- BaLa2Fe2O7 in I4/mmm: r2SCAN+U total magnetic moment 0.00 μB per formula unit
- NaRhF6 in #148: mBEEF (remark: other calculations of this phase find no net moment) total magnetic moment 2.0 μB/formula unit
- tetragonal VMoF<sub>6</sub> in I4/mmm, No. 139: N12 (remark: another spin order may be lower) magnetic moment 5.00 μB per formula unit
- tetragonal AgCuAl<sub>2</sub>Te<sub>4</sub> in I-4, No. 82: DFT-r2SCAN total spin moment 0.00 μB per formula unit
- orthorhombic ThGeTe<sub>4</sub> in Cmc2<sub>1</sub>, No. 36: r2SCAN+rVV10 magnetic moment 0.00 μB/formula unit
- Li5WO5 in C2/m: r2SCAN+U net magnetic moment 0.00 μB/formula unit
- monoclinic MgAu<sub>2</sub>HfO<sub>4</sub> in P2/m, No. 10: DFT-r2SCAN total magnetic moment 0.00 μB/formula unit
- orthorhombic InCl in Cmcm, No. 63: optB86b-vdW total spin moment 0.00 μB/formula unit